IrMo [Pmma] was studied in r²SCAN, where its cell volume equals 177.7 Å³ and its number of formula units Z equals 6.
Within r2SCAN+rVV10, 3R-MoSSe is found to have a cell volume (hexagonal axes) of 173.2 Å³ and a number of formula units Z of 3.
PdTl2F6 [P-3m1] was studied in PET-MAD-S 1.6 (machine-learned potential), where its cell volume (9 atoms) equals 143.8 Å³ and its volume per atom equals 15.97 Å³.
BiSnSr [Cm] was studied in r2SCAN+rVV10, where its cell volume (12 atoms) equals 401.3 Å³.